Calculated properties

Within PET-OMat-S (machine-learned potential), tetragonal Ag1 Si2 Zr1 (#129) is found to have a volume of the unit cell of 136.8 Å³ and a number of formula units Z of 2.
SiC (Pnnm) was studied in HSE, where its volume of the unit cell equals 85.86 Å³ and its number of formula units Z equals 4.
Within GGA-PBEsol, orthorhombic As1 Nb1 Sb1 Ta1 (#44) is found to have a volume of the unit cell of 151.4 Å³ and a number of formula units Z of 2.
Within PBEsol+SOC, cubic Pb1 Po1 (#216) is found to have a volume of the unit cell of 396.8 Å³ and a number of atoms in the cell of 8.
Within MACE-MPA-0 (machine-learned potential), Cr3Re7 (P3m1) is found to have a volume of the unit cell of 142.8 Å³ and a number of formula units Z of 1.
monoclinic Al1 Cs3 O3 (#12) was studied in r2SCAN+rVV10, where its volume of the unit cell equals 621.6 Å³ and its number of atoms in the cell equals 28.
Within PBE+D3(BJ), trigonal S1 Se1 Ti1 (#156) is found to have a volume of the unit cell of 57.96 Å³ and a number of atoms in the cell of 3.
Within r²SCAN, rhombohedral Ga7 Pd2 Y3 (#166) is found to have a volume of the unit cell (hexagonal axes) of 659.7 Å³ and a number of atoms in the cell of 36.
Within HSE, monoclinic Sr1 Te4 Y2 (#10) is found to have a volume of the unit cell of 258.3 Å³ and a number of atoms in the cell of 7.
O3-NaCoO2 was studied in PET-OMat-S (machine-learned potential), where its volume of the unit cell (hexagonal axes) equals 115.4 Å³, its number of atoms in the cell equals 12 and its volume per atom equals 9.615 Å³.
Within GGA-PBEsol, L10 NiFe is found to have a volume of the unit cell (Z = 1) of 21.57 Å³ and a volume per atom of 10.78 Å³.
cubic F6 Mo1 V1 (#225) was studied in r²SCAN, where its volume of the unit cell equals 502.4 Å³, its number of formula units Z equals 4 and its volume per atom equals 15.70 Å³.